Zn2Cr3O8 (space group P-1) / r2SCAN+U / ΔE_hull: 81 meV atom⁻¹ / mass per unit volume: 5.01 g/cc
MoSe2(0001) (P63/mmc) covered by BaMg2Bi2(0001) (P-3m1) / r2SCAN+rVV10 with HSE06 band edges / valence band lineup (BaMg2Bi2 measured from MoSe2): 1.51 eV / conduction band lineup (BaMg2Bi2 measured from MoSe2): 0.682 eV